DFT results

Co2 Ni1 Pd1 (#129) by HSE06 hybrid DFT => electronic DOS in a window of about ±0.2 eV centered on the Fermi energy 0.378 states/eV per atom, spin polarisation in the vicinity of the Fermi level -43.75 %, largest single-site spin moment (m_max) 2.232 μB
C3 Cu1 Ti4 (#194) by r2SCAN meta-GGA => unscreened Drude plasma energy 3.13 eV, lowest principal unscreened plasma frequency 2.52 eV, lowest plasmon energy ħω_pl 12.41 eV, solar absorptance of an opaque sample 46 %, luminous transmittance T_lum for a 10 nm thin film 26 %, bandwidth of hyperbolic dispersion 0.00 eV
Sr2RhPdH6 (I4/mmm) by r2SCAN meta-GGA => formation energy from the elements -0.63 eV/atom
Ag9Al2Sn (P4/mmm) by r2SCAN meta-GGA => calculated band gap with SOC 0.00 eV
Mg4 Sr3 (#139) by r2SCAN meta-GGA => formation energy from the elements -0.01 eV/atom
Al6 Cu1 Rh5 (#71) by r2SCAN meta-GGA => bandwidth of hyperbolic dispersion 0.00 eV, interband ε2 averaged over 800–2500 nm 36
a-Al₂₅Hf₁₂.₅O₆₂.₅ (at.%), Sn substitutional on Al, mean over sites, Fermi level at the valence band's top, against grey Sn and fcc Al by r2SCAN meta-GGA (remark: the same calculation in HSE06 failed its lab check; a learned potential made the glass) => E_form for charge state +1 2.71 eV, E_form for charge state 0 5.91 eV, E_form for charge state -1 8.01 eV
S2 Se1 Zn3 (#9) by r2SCAN meta-GGA => lattice thermal conductivity along the most conductive direction at 300 K (BTE, r2SCAN) 19.27 W/(m·K)